Calculated properties

Q: What does r²SCAN give for Ga2AlP2As (space group No. 44)?
A: The lowest zone-centre optic mode frequency (negative when imaginary) is 103.2 cm-1, the κl,avg (300 K) is 42.38 W m⁻¹ K⁻¹ and the directionally averaged lattice thermal conductivity at 300 K without isotope scattering is 43.42 W m⁻¹ K⁻¹.

Q: What does LDA give for Ti2AlAg (space group No. 123)?
A: The lowest zone-centre optic mode frequency (negative when imaginary) is 168.7 cm-1.

Q: What does PET-OMat-S (machine-learned potential) give for Ag2InGaTe4 (space group No. 82) (at 2 GPa)?
A: The lowest zone-centre optic mode frequency (negative when imaginary) is 21.81 cm-1.

Task: estimate the PET-OMat-S (machine-learned potential) result for BaMgCu2P2 (space group No. 164).
Answer: lowest zone-centre optic mode frequency (negative when imaginary) 81.15 cm-1

Task: estimate the MACE-MPA-0 (machine-learned potential) result for Ru3Al2Sn (space group No. 164).
Answer: lowest zone-centre optic mode frequency (negative when imaginary) 128.3 cm-1

Task: estimate the SevenNet-0 (machine-learned potential) result for Ti2Pt2Ni2InAl (space group P-4m2) (+0.5% uniaxial strain along [001]).
Answer: lowest zone-centre optic mode frequency (negative when imaginary) -51.98 cm-1

Q: What does Stillinger-Weber (force field) give for Cd6Zn2Se5Te3 (space group P3m1)?
A: The lowest zone-centre optic mode frequency (negative when imaginary) is 21.61 cm-1.

Q: What does PET-MAD-S 1.6 (machine-learned potential) give for Pb2SeTe (space group No. 25) (+1.6% uniaxial strain along [010])?
A: The lowest zone-centre optic mode frequency (negative when imaginary) is -54.14 cm-1.

Task: estimate the r²SCAN result for CdHgTe2 (space group No. 160).
Answer: lowest zone-centre optic mode frequency (negative when imaginary) 18.22 cm-1

Q: What does MACE-MPA-0 (machine-learned potential) give for Ca2Cu2PAs (space group No. 187) (+1.6% uniaxial strain along [1-100])?
A: The lowest zone-centre optic mode frequency (negative when imaginary) is 82.74 cm-1.

Task: estimate the rVV10 result for carbon dioxide (CO2) (space group No. 136) (at 2 GPa).
Answer: lowest zone-centre optic mode frequency (negative when imaginary) 127.4 cm-1

Task: estimate the PET-OMat-S (machine-learned potential) result for Sc5Pt4Ga (space group No. 123).
Answer: lowest zone-centre optic mode frequency (negative when imaginary) 41.53 cm-1

Task: estimate the PET-OMat-S (machine-learned potential) result for Sc3Cu2Sn3 (space group P-62m).
Answer: lowest zone-centre optic mode frequency (negative when imaginary) 77.42 cm-1

Q: What does MACE-MPA-0 (machine-learned potential) give for BaFeCoP2 (space group No. 119)?
A: The lowest zone-centre optic mode frequency (negative when imaginary) is 106.3 cm-1.

Q: What does GGA-PBEsol give for CaMg3O2S2 (space group No. 5)?
A: The lowest zone-centre optic mode frequency (negative when imaginary) is 139.3 cm-1, the mean electronic dielectric constant ε∞ is 4.400 and the mean long-wavelength refractive index is 2.098.

Q: What does GGA-PBEsol give for Ta5Mo2 (space group No. 166)?
A: The lowest zone-centre optic mode frequency (negative when imaginary) is 110.9 cm-1, the basal-plane ρe-ph at 300 K is 13.49 uOhm cm, the phonon-limited resistivity along the c axis at 300 K is 14.11 uOhm cm, the λ is 0.578 and the electronic mean free path at T = 300 K is 5.600 nm.

Q: What does r²SCAN give for HfGeO4 (space group Cmmm) (+2% biaxial strain in the (001) plane)?
A: The lowest zone-centre optic mode frequency (negative when imaginary) is 149.6 cm-1.

Task: estimate the HSE result for Cd4SeTe3 (space group No. 123).
Answer: lowest zone-centre optic mode frequency (negative when imaginary) -45.31 cm-1

Task: estimate the GGA-PBEsol result for Zn4SSe3 (space group No. 160).
Answer: lowest zone-centre optic mode frequency (negative when imaginary) 43.39 cm-1, κl,avg (300 K) 14.82 W m⁻¹ K⁻¹, lattice contribution to the thermal conductivity normal to the c axis at 300 K 15.24 W m⁻¹ K⁻¹ and directionally averaged lattice thermal conductivity at 300 K without isotope scattering 15.45 W m⁻¹ K⁻¹

Task: estimate the MACE-MPA-0+D3(BJ) (machine-learned potential) result for wakefieldite (yttrium vanadate).
Answer: lowest zone-centre optic mode frequency (negative when imaginary) 101.9 cm-1

Task: estimate the HSE result for Lu3HfPd4 (space group No. 8).
Answer: lowest zone-centre optic mode frequency (negative when imaginary) 36.34 cm-1

Task: estimate the BEEF-vdW result for SiBiSe3 (space group No. 148).
Answer: lowest zone-centre optic mode frequency (negative when imaginary) 30.04 cm-1

Task: estimate the GGA-PBEsol result for TiMo2Sb (space group No. 131).
Answer: lowest zone-centre optic mode frequency (negative when imaginary) 110.0 cm-1, basal-plane ρe-ph at 300 K 20.78 uOhm cm, phonon-limited resistivity along the c axis at 300 K 46.32 uOhm cm, λ 0.435 and electronic mean free path at T = 300 K 5.200 nm

Task: estimate the rVV10 result for CuSnSeS2 (space group C2/m).
Answer: lowest zone-centre optic mode frequency (negative when imaginary) 36.90 cm-1

Q: What does r²SCAN give for nickel monoboride (NiB) (space group No. 63) (-4.5% uniaxial strain along [010])?
A: The lowest zone-centre optic mode frequency (negative when imaginary) is 220.2 cm-1.

Q: What does r²SCAN give for LaCoPoO6 (space group P312)?
A: The lowest zone-centre optic mode frequency (negative when imaginary) is 115.0 cm-1, the mean electronic dielectric constant ε∞ is 5.820 and the mean long-wavelength refractive index is 2.413.

Task: estimate the HISS result for CdZn4Te5 (space group No. 160).
Answer: lowest zone-centre optic mode frequency (negative when imaginary) 28.33 cm-1

Task: estimate the HSE result for K2TlVSe4 (space group I-42m) (+2% uniaxial strain along [001]).
Answer: lowest zone-centre optic mode frequency (negative when imaginary) 37.52 cm-1

Q: What does SevenNet-l3i5 (machine-learned potential) give for CaPtN (space group No. 131)?
A: The lowest zone-centre optic mode frequency (negative when imaginary) is 59.24 cm-1.

Q: What does GGA-PBEsol give for CdNi2AuN (space group No. 123)?
A: The lowest zone-centre optic mode frequency (negative when imaginary) is 18.88 cm-1.

Q: What does HSE give for SrLaAu2P2 (space group No. 164) (-3.6% uniaxial strain along [11-20])?
A: The lowest zone-centre optic mode frequency (negative when imaginary) is 63.98 cm-1.

Q: What does PET-OMAD-S (machine-learned potential) give for In4GaAs4Sb (space group No. 119) (+1.5% biaxial strain in the (001) plane)?
A: The lowest zone-centre optic mode frequency (negative when imaginary) is 38.00 cm-1.